Computed values

Within a fit to the RPA's screening (on r²SCAN's bands), Mg2ZnO3 in Immm is found to have a range-separation parameter of the model dielectric function of 1.47 Å⁻¹.